Computed values

With r2SCAN, we obtain for tetragonal Ga2Ag5Sr2 (P4/mmm) an interband ε2 (0.5 eV) of 93, an interband ε2 (0.75 eV) of 44, an interband ε2 (1 eV) of 23, an interband ε2 (1.25 eV) of 20, an interband ε2 (1.5 eV) of 17 and an interband ε2 (2 eV) of 14.

With r²SCAN+rVV10 with HSE06 band edges, we obtain for Pca21 ZrO2(100) on P21/m HfSe3(001) a valence offset (film less substrate) of -2.05 eV and a conduction offset (film less substrate) of 2.62 eV.

Calculations on W3Cr (Fm-3m) with SevenNet-l3i5 (machine-learned potential) yield a lowest optical phonon at the zone centre (negative if imaginary) of 77.78 cm⁻¹.

With r2SCAN, we obtain for orthorhombic GaAl2ScN4 (Pmm2) a lowest optical phonon at the zone centre (negative if imaginary) of 156.6 cm⁻¹, a mean electronic relative permittivity of 5.175 and a long-wavelength refractive index (mean over directions) of 2.275.

With r²SCAN+rVV10 with HSE06 band edges, we obtain for Fddd TiSi2(010) on R3m InGaZnO4(11-20) (remark: this method failed a lab check: a barrier's change between two metals on one substrate) an electron barrier of 0.01 eV and a hole barrier of 2.97 eV.

Calculations on single-layer ZrSe3 in contact with Co(0001) with r²SCAN+rVV10 with HSE06 band edges (remark: the sheet didn't stay whole; this method failed a lab check: a barrier's change between two contacts, against spectra) yield an electron barrier of 0.253 eV and a hole barrier of 0.971 eV.

With r²SCAN+D3(BJ), we obtain for monoclinic CaClI (C2/m) a lattice constant a of 13.92 Å, a lattice constant b of 4.322 Å, a lattice constant c of 7.340 Å, a density of 3.262 g/cm³, a mean distance to the nearest neighbour of 2.866 Å and a β of the conventional cell of 111.1 °.

Calculations on rhombohedral PuCaBr6 (R-3) with r²SCAN+rVV10 shifted to the HSE06 gap yield a refractive index at long wavelengths of 2.00, an electronic permittivity of 3.99, a refractive index at 589 nm of 2.27, a birefringence at long wavelengths of 0.058, a birefringence at 589 nm of 0.230 and an onset of direct absorption at 1 per μm of 2.08 eV.